r2SCAN+rVV10 gives a vertical CH/ZrSe₂ heterostructure of monolayers (remark: unreliable, as it has next to no gap) a binding energy of 13.7 meV/Å², a spacing of 2.77 Å and an interface dipole of -0.444 eV.
Boltzmann equation in PET-MAD, on a structure that the potential relaxed and DFT didn't predicts that orthorhombic CsO₆TeV (Ima2) (temperature: 300) has a mean lattice thermal conductivity at 300 K by the Boltzmann equation in a learned potential of 3.44 W/(m K), a lattice thermal conductivity in its best direction at 300 K by the Boltzmann equation in a learned potential of 4.08 W/(m K), a lattice thermal conductivity in its worst direction at 300 K by the Boltzmann equation in a learned potential of 2.56 W/(m K), a ratio of the best direction's lattice thermal conductivity to the worst's at 300 K by the Boltzmann equation in a learned potential of 1.60, a mean lattice thermal conductivity with one isotope of each element at 300 K by the Boltzmann equation in a learned potential of 3.45 W/(m K) and a mean width of the phonons, as a share of their frequency, at 300 K by the Boltzmann equation in a learned potential of 2.06 %.
r2SCAN+SOC predicts that Cs2La2Te3S (P3m1) has a valence spin splitting of 0.00 meV and a conduction spin splitting of 0.00 meV.
r2SCAN+SOC gives electrons in ZrGe2O6 (C2/c) a Seebeck coefficient at 900 K (doping 1e+18 per cm³) of -675 μV/K, a Seebeck coefficient at 900 K (doping 1e+19 per cm³) of -477 μV/K, a Seebeck coefficient at 900 K (doping 1e+20 per cm³) of -282 μV/K and a Seebeck coefficient at 900 K (doping 1e+21 per cm³) of -100 μV/K.
r2SCAN+U gives V4O5F7 (P1) an elastic constant (C45) of -6.1 GPa, an elastic constant (C46) of 3.6 GPa and an elastic constant (C56) of -16.6 GPa.
spin-polarised G0W0@r2SCAN+U (with PBEsol+U's spin-orbit coupling added) predicts that orthorhombic O₄Ti₂V (Fdd2) (start: r²SCAN+U) has a splitting of the conduction edge between the spins by G0W0 from r2SCAN+U with spin-orbit coupling of 0.50 eV and a margin from the conduction edge up to the lowest empty d level by G0W0 from r2SCAN+U with spin-orbit coupling of 0.00 eV.
r2SCAN+SOC predicts that Mg3BiN (Pm-3m) (remark: The undoped crystal's own electrons and holes change the coefficient by 10 μV/K or more up to 10¹⁸ per cm³ at 900 K, and the second set's often at heavier doping and lower temperature too. Those values hang on the gap, and on giving electrons and holes the same relaxation time. r2SCAN usually makes a gap too narrow. HSE06 gives these bands a gap of 0.80 eV) has a undoped Seebeck coefficient (600 K) of -68 μV/K and a undoped Seebeck coefficient (900 K) of -87 μV/K.
r2SCAN meta-GGA gives tetragonal MnNbZr (I4mm) a net moment of 0.81 μB/atom.
r2SCAN+U predicts that triclinic CsF₁₂Rb₂V₃ (P-1) has a field gradient Vzz (Cs) of -7.71 ×10²¹ V/m², a field gradient's asymmetry (Cs) of 0.59, a quadrupole coupling size (Cs) of 0.640 MHz, a highest NQR line (Cs) of 0.132 MHz, a field gradient Vzz (Rb) of -2.63 ×10²¹ V/m² and a field gradient's asymmetry (Rb) of 0.29.
r2SCAN meta-GGA gives orthorhombic Ba₂CoO₃ (Immm) an energy of formation of -2.26 eV/atom.
r2SCAN meta-GGA gives hexagonal GaGd₃MnS₇ (P6₃) a calculated band gap of 1.75 eV.
HSE06 hybrid DFT gives orthorhombic AlBMgO₄ (Pnma) a calculated least direct gap of 8.44 eV.
r2SCAN meta-GGA gives tetragonal H₄SnY₃ (P4/mmm) a shear modulus of 33.9 GPa and a Young's modulus of 88.9 GPa.
GGA-PBEsol predicts that cubic Br₆MoTl (Fm-3m) has a volume of 45.2 Å³/atom.
r2SCAN+rVV10 predicts that orthorhombic BrH₂RbS (Pmma) has a volume of 26.7 Å³/atom.
r2SCAN meta-GGA predicts that Y3Zn9Ga2 (Immm) has a field gradient Vzz (Ga) of 4.21 ×10²¹ V/m², a field gradient's asymmetry (Ga) of 0.93, a quadrupole coupling size (Ga) of 17.4 MHz and a highest NQR line (Ga) of 9.87 MHz.
r2SCAN+rVV10 gives monoclinic AlCd₄PTe₄ (P2₁) a net moment of 0.00 μB/atom.
r2SCAN with HSE06 band edges gives a vacancy on the Zr sublattice (V_Zr) in triclinic Hf₇O₁₆Zr (P1) (at the defect's most favorable μ limit) a formation energy with Fermi level at valence band top (charge +3) of 4.24 eV, a formation energy with Fermi level at valence band top (charge +1) of 5.62 eV, a formation energy with Fermi level at valence band top (charge 0) of 6.65 eV, a formation energy with Fermi level at valence band top (charge -1) of 8.23 eV, a formation energy with Fermi level at valence band top (charge -2) of 9.95 eV and a formation energy with Fermi level at valence band top (charge -3) of 11.55 eV.
r2SCAN meta-GGA predicts that trigonal C₄HfSiZr₂ (P3m1) has a lowest optical phonon at the zone centre (negative if imaginary) of 53.15 cm⁻¹.
DD-RSH-CAM predicts that tetragonal AlAuS₂ (P4₂/m) has a calculated band gap of 5.06 eV.
r2SCAN+SOC gives tetragonal Co₄NbSc₃ (I4/mmm) an orbital moments (spins along c, Co) of 0.040 μB and an orbital moments (spins along a, Co) of 0.041 μB.
r2SCAN+U gives monoclinic BaCa₂F₈V (P2/m) a mean Bader basin volume (Ba) of 22.6 Å³, a mean Bader basin volume (Ca) of 11.9 Å³, a mean Bader basin volume (V) of 11.2 Å³ and a mean Bader basin volume (F) of 14.6 Å³.
r2SCAN+SOC predicts that electrons in epsilon-Bi2O3 (Pccn) has a Seebeck coefficient at 900 K (doping 1e+18 per cm³) of -628 μV/K, a Seebeck coefficient at 900 K (doping 1e+19 per cm³) of -431 μV/K, a Seebeck coefficient at 900 K (doping 1e+20 per cm³) of -243 μV/K and a Seebeck coefficient at 900 K (doping 1e+21 per cm³) of -98 μV/K.
r2SCAN+rVV10 gives BiCuIn4Se8 (R3m) a states at the Fermi level of 0.027 per eV per atom.